DFT results

compound; space group; theory; result
monoclinic SrHg₂O₂Cl₂; P2₁/c; r²SCAN; "electron effective mass along a direction 12° from [100] 0.42 m_0; m_e* (12° from c*) 0.46 m_0; electron m* (∥ b) 0.53 m_0"
tetragonal Ba₅Y₈Zn₄O₂₁; I4/m; r²SCAN; "effective mass of conduction electrons within the a–b plane 6.8 m_0; effective electron mass in the c direction 1.1 m_0"
monoclinic C₅H₈Cl₃MnNO; P2₁/c; r2SCAN+rVV10; electron m* (∥ b) 5.9 m_0
C3H2N2O3; P21/c; r2SCAN+rVV10; "effective electron mass in the a direction 1.1 m_0; electron m* (∥ b) 41 m_0"